Simulation summary

| compound | space group | system | functional | result |
|---|---|---|---|---|
| monoclinic La$_2$ScGaO$_6$ | P2$_1$/c | calculated at 600 K | r2SCAN | frequency below which heat is carried (50%) 54 cm-1; frequency below which heat is carried (90%) 213 cm-1 |
| BaYAgTe2S | Cmcm | - | r2SCAN+rVV10 | electrons per atom (filled shells, Ag 4d) 9.8; band centre from the valence band top (filled shells, Ag 4d) -4.14 eV; electrons per atom (filled shells, Ba 5p) 6.0; band centre from the valence band top (filled shells, Ba 5p) -13.16 eV; electrons per atom (filled shells, Y 4d) 1.9; electrons per atom (filled shells, Te 5s) 1.8 |
| hexagonal PdNb$_4$Se$_8$ | P6$_3$/mmc | - | r2SCAN | reflectance (450 nm) 42 %; reflectance (550 nm) 37 %; reflectance (633 nm) 33 %; reflectance (650 nm) 33 % |
| kagome iron monostannide | - | double counting: fixed, bands: r2scan, kelvin: 600 | r2SCAN+DMFT at 600 K with a fixed double counting | resistivity's change with a tenth of the assumed scattering rate 13 %; paramagnet's electronic thermal conductivity at 600 K by DMFT 9.0 W/(m K) |